HSE06 run on K₂RuI₆ [Fm3̄m, No. 225] (remark: another spin order may be lower) finished: total magnetic moment = 2.00 μB per formula unit
r²SCAN run on Sr₃(BO₃)P [P6₃/mmc, No. 194] finished: total magnetic moment = 0.00 μB per formula unit
HSE06+D3 run on SbSiSe [Pnna, No. 52] finished: total magnetic moment = 0.00 μB per formula unit
r²SCAN run on CaYMnZrO6 [Cc] finished: total magnetic moment = 4.0 μB per formula unit
r²SCAN run on Sc₄Pt₇Ga₆ [R3̄m, No. 166] finished: total magnetic moment = 0.00 μB per formula unit
LAK run on K4MgP2 [R-3m] finished: total magnetic moment = 0.00 μB per formula unit
r2SCAN+rVV10 run on BiBeCl₅ [Pnma, No. 62] finished: total magnetic moment = 0.00 μB per formula unit
r²SCAN run on Gd₁₆Bi₁₅GaO₄₈ [R3, No. 146] (remark: the magnetic order is undecided) finished: total magnetic moment = 0.00 μB per formula unit
r²SCAN run on Ba₅V₃Cr₂O₁₅ [Cm, No. 8] (remark: another spin order may be lower) finished: total magnetic moment = 7.0 μB per formula unit
r²SCAN run on CoNi₁₂Al₃ [P4/mmm, No. 123] finished: total magnetic moment = 7.07 μB per formula unit
PBEsol run on CuCoC₄N₄Se₄ [I4̄, No. 82] (remark: another spin order may be lower) finished: total magnetic moment = 3.97 μB per formula unit
PBE+U run on Ag5VO4 [Pmn21] finished: total magnetic moment = 0.00 μB per formula unit